{"formula": "UCr2Al20 intermetallic", "sg": "Fd-3m", "case": "(1 1 0) face, a half-occupied layer of CrAl termination above 2 Al", "xc": "DFT (r2SCAN)", "local moment on the chromium atoms nearest the surface [μ_B]": 3.38, "local moment on the uranium atoms nearest the surface [μ_B]": 2.26}
{"formula": "DyCoSn intermetallic", "sg": "Pnma", "case": "(1 0 0) face, Dy termination above Co", "xc": "DFT (r2SCAN)", "remark": "4f moments left out", "local moment on the cobalt atoms nearest the surface [μ_B]": 1.58}
{"formula": "potassium vanadium oxide KV4O8", "sg": "I4/m", "case": "(1 0 0) face, a half-occupied layer of K termination above O", "xc": "DFT (r2SCAN)", "local moment on the vanadium atoms nearest the surface [μ_B]": 0.90}